First-principles data

compound & symmetry & system & method & remark & result \\
\hline
delafossite AgAlO$_{2}$ & R$\bar{3}$m & vacant Al site (Va$_\text{Al}$) & r2SCAN with HSE06 band edges & further charges may be stable & number of unpaired spins in charge state -2 1; number of unpaired spins in charge state -3 0.00 \\
ZrTiO4 & P2/c & Nb on Ti's site & r2SCAN with HSE06 band edges & further charges may be stable & number of unpaired spins in charge state +1 0.00; number of unpaired spins in charge state 0 1 \\
Sr3B6O11F2 & P21 & B vacancy, site 2a at 0.1 0.86 0.94 & r2SCAN with HSE06 band edges & - & number of unpaired spins in charge state +2 1; number of unpaired spins in charge state +1 0.00; number of unpaired spins in charge state 0 1; number of unpaired spins in charge state -2 1; number of unpaired spins in charge state -3 0.00 \\
orthorhombic LaInO3 & Pnma & In vacancy & r2SCAN with HSE06 band edges & - & number of unpaired spins in charge state +3 0.00; number of unpaired spins in charge state +2 1; number of unpaired spins in charge state +1 0.00; number of unpaired spins in charge state -2 1; number of unpaired spins in charge state -3 0.00 \\
CaLaAgTe3 & P21/m & Ag on Ca's site & r2SCAN+rVV10 with HSE06 band edges & further charges may be stable & number of unpaired spins in charge state 0 1; number of unpaired spins in charge state -1 0.00 \\
B-Ta$_{2}$O$_{5}$ & - & Zn atom occupying a Ta lattice site (Zn$_\text{Ta}$) & r2SCAN with HSE06 band edges & further charges may be stable & number of unpaired spins in charge state +2 1; number of unpaired spins in charge state +1 0.00; number of unpaired spins in charge state -3 0.00 \\
SiO$_{2}$ & C222$_{1}$ & interstitial Cu atom (Cu$_\text{i}$) & r2SCAN with HSE06 band edges & - & number of unpaired spins in charge state +2 1; number of unpaired spins in charge state +1 0.00; number of unpaired spins in charge state 0 1; number of unpaired spins in charge state -1 0.00 \\
Sr$_{2}$Al$_{6}$O$_{11}$ & Pnnm & Si atom occupying an Al lattice site (Si$_\text{Al}$), site multiplicity 8, Wyckoff letter h, frac. coords 0.12 0.29 0.21 & r2SCAN with HSE06 band edges & - & number of unpaired spins in charge state +1 0.00; number of unpaired spins in charge state 0 1; number of unpaired spins in charge state -1 0.00 \\
Zr3O3N2 & Cm & Al on Zr's site, site 2a at 0.72 0 0.87 & r2SCAN with HSE06 band edges & further charges may be stable & number of unpaired spins in charge state 0 1; number of unpaired spins in charge state -1 0.00 \\
Sr$_{3}$CaHf$_{4}$O$_{12}$ & Pm & antisite Hf on the Ca sublattice (Hf$_\text{Ca}$) & r2SCAN with HSE06 band edges & - & number of unpaired spins in charge state +2 0.00; number of unpaired spins in charge state +1 1; number of unpaired spins in charge state 0 0.00; number of unpaired spins in charge state -1 1 \\
BaSr$_{2}$AlO$_{4}$F & I4/mcm & K atom occupying a Ba lattice site (K$_\text{Ba}$) & r2SCAN with HSE06 band edges & further charges may be stable & number of unpaired spins in charge state 0 1; number of unpaired spins in charge state -1 0.00 \\
ordered Mg$_{0.5}$Cd$_{0.5}$Te & I$\bar{4}$2d & antisite Te on the Cd sublattice (Te$_\text{Cd}$) & r2SCAN+rVV10 with HSE06 band edges & further charges may be stable & number of unpaired spins in charge state +2 0.00; number of unpaired spins in charge state +1 1; number of unpaired spins in charge state 0 0.00; number of unpaired spins in charge state -2 0.00 \\
Al$_{4}$CO$_{4}$ & Cmc2$_{1}$ & N atom occupying a C lattice site (N$_\text{C}$) & r2SCAN with HSE06 band edges & further charges may be stable & number of unpaired spins in charge state +1 0.00; number of unpaired spins in charge state 0 1 \\
MgB$_{7}$ & Imma & C atom occupying a B lattice site (C$_\text{B}$), site multiplicity 8, Wyckoff letter h, frac. coords 0 0.14 0.38 & r2SCAN with HSE06 band edges & - & number of unpaired spins in charge state +1 0.00; number of unpaired spins in charge state 0 1 \\
paralstonite BaCa(CO$_{3}$)$_{2}$ & - & O self-interstitial (O$_\text{i}$) & r2SCAN with HSE06 band edges & - & number of unpaired spins in charge state +1 1; number of unpaired spins in charge state 0 0.00; number of unpaired spins in charge state -1 1; number of unpaired spins in charge state -2 0.00 \\
Pd(NO3)2 & P21/c & Pd vacancy & r2SCAN+rVV10 with HSE06 band edges & - & number of unpaired spins in charge state 0 0.00; number of unpaired spins in charge state -1 1; number of unpaired spins in charge state -2 0.00 \\
Sr$_{7}$GeN$_{6}$ & Pbcn & Al atom occupying a Ge lattice site (Al$_\text{Ge}$) & r2SCAN with HSE06 band edges & - & number of unpaired spins in charge state +2 1; number of unpaired spins in charge state +1 0.00; number of unpaired spins in charge state 0 1; number of unpaired spins in charge state -1 0.00 \\
ZnTa2O6 & P42/mnm & Ta vacancy & r2SCAN with HSE06 band edges & - & number of unpaired spins in charge state +3 0.00; number of unpaired spins in charge state 0 1; number of unpaired spins in charge state -5 0.00 \\
Zn$_{3}$BeO$_{4}$ & Pmn2$_{1}$ & Li atom occupying a Zn lattice site (Li$_\text{Zn}$), Wyck. 2a, frac. coords. 0 0.15 0 & r2SCAN with HSE06 band edges & further charges may be stable & number of unpaired spins in charge state 0 1; number of unpaired spins in charge state -1 0.00 \\
Sr$_{3}$MgPtO$_{6}$ & R$\bar{3}$c & Li atom occupying a Mg lattice site (Li$_\text{Mg}$) & r2SCAN with HSE06 band edges & further charges may be stable & number of unpaired spins in charge state 0 1; number of unpaired spins in charge state -1 0.00 \\
ordered Ba$_{0.5}$Ca$_{0.5}$O & Pnma & vacant Ca site (Va$_\text{Ca}$) & r2SCAN with HSE06 band edges & further charges may be stable & number of unpaired spins in charge state +1 1; number of unpaired spins in charge state 0 0.00; number of unpaired spins in charge state -1 1; number of unpaired spins in charge state -2 0.00 \\
Ag$_{2}$BeGeS$_{4}$ & I$\bar{4}$ & Fe atom occupying a Ge lattice site (Fe$_\text{Ge}$) & r2SCAN with HSE06 band edges & further charges may be stable & number of unpaired spins in charge state 0 4; number of unpaired spins in charge state -1 5; number of unpaired spins in charge state -2 4 \\
AgMgAsO$_{4}$ & I$\bar{4}$ & Si atom occupying an As lattice site (Si$_\text{As}$) & r2SCAN with HSE06 band edges & further charges may be stable & number of unpaired spins in charge state 0 1; number of unpaired spins in charge state -1 0.00 \\
TmNa₂RbF₆ & R3 & native F interstitial (Fᵢ) & r2SCAN with HSE06 band edges & - & number of unpaired spins in charge state +1 0.00; number of unpaired spins in charge state 0 1; number of unpaired spins in charge state -1 0.00 \\